Simulation summary

| compound | space group | method | result |
|---|---|---|---|
| NbCrS5 | P21/m | r²SCAN+rVV10 | mean on site force constant (Cr) 153 N/m; mean on site force constant (Nb) 304 N/m; mean on site force constant (S) 157 N/m |
| MoCl3 | P-31c | r²SCAN+U+rVV10 | mean on site force constant (Mo) 240 N/m; mean on site force constant (Cl) 102 N/m |
| α-quartz BeF2 | P3121 | r2SCAN | mean on site force constant (Be) 300 N/m; mean on site force constant (F) 190 N/m |
| Zn2Ca2P3 | C2/m | r2SCAN | mean on site force constant (Ca) 80 N/m; mean on site force constant (Zn) 88 N/m; mean on site force constant (P) 129 N/m |